Simulation summary

Boltzmann equation in r²SCAN, with Se's mass set to 160 predicts that Al2 Ge1 Se1 (space group P-4m2) (temperature: 300, mass of: Se, mass: 160.0) has a share of the lattice thermal conductivity that is tunnelling between modes at 300 K by the Boltzmann equation in r2SCAN, with one element's mass changed of 0.19 %, a share of the heat-carrying phonons' scattering that is by four-phonon collisions at 300 K by the Boltzmann equation in r2SCAN, with one element's mass changed of 8.7 %, a free path beyond which half of the heat is carried at 300 K by the Boltzmann equation in r2SCAN, with one element's mass changed of 238.7 nm, a lattice thermal conductivity along a at 300 K by the Boltzmann equation in r2SCAN, with one element's mass changed of 21.56 W/(m K), a lattice thermal conductivity along b at 300 K by the Boltzmann equation in r2SCAN, with one element's mass changed of 21.56 W/(m K) and a lattice thermal conductivity along c at 300 K by the Boltzmann equation in r2SCAN, with one element's mass changed of 18.87 W/(m K).
r²SCAN+rVV10 predicts that O1 S1 Ti1 (space group P2_1/m) has an electron mass (at 3° from a) of 1.4 m_e, an electron mass (along b) of 1.7 m_e and an electron mass (at 3° from the normal to the ab plane) of 13 m_e.
DFT (PBEsol) predicts that Cr1 N3 V1 Zr1 (space group P3m1) (biaxial ε∥ = +0.75%, (0001) plane) has a strain normal to the (0001) plane of -0.611 %.
hybrid DFT (HSE06) predicts that YTi2N3 (space group P-3m1) (on the lattice of YHf2N3) has a calculated band gap of 0.00 eV.